crystal	symmetry	functional	remark	result	lab value
tetragonal BiOBr	-	LDA	-	density 8.52 g/cm³; energy above competing phases -106 meV/atom	density 8.08 g/cm³ (tetragonal, 298 K)
Y2SeSTe	Imm2	HSE06	-	density 4.440 g/cm³; mean distance to the nearest neighbour 2.818 Å; mean distance from Se to its 4 nearest neighbours 2.808 Å; mean distance from S to its 4 nearest neighbours 2.767 Å	-
In<sub>0.18</sub>As<sub>0.06</sub>Te<sub>0.58</sub>Se<sub>0.18</sub> glass	-	r2SCAN+rVV10	a learned potential made the glass	density 5.647 g/cm³; Young's modulus 22.840 GPa; mean coordination 2.913; mean bond length 2.779 Å; formation energy -0.141 eV/atom	-
Lu<sub>2</sub>ZrO<sub>5</sub>	P2<sub>1</sub>/c	r2SCAN	-	density 8.35 g/cm³; energy above competing phases 13 meV/atom; cohesive energy 7.39 eV/atom	-